Computed values

When Hf1 Ir1 Ni1 Pt1 [Pmmm, No. 47] is calculated with HSE06 hybrid DFT, the magnetic moment is 0.85 μB per formula unit. We ran r2SCAN+rVV10 on C1 Ce2 N4 [P-3m1, No. 164] and found that its total spin moment is 0.00 μB/formula unit.